DFT results

| Compound | Symmetry | Functional | Conventional cell volume (8 atoms) [Å³] |
|---|---|---|---|
| CuZnO2 | P3m1 | GGA-PBE | 96.72 |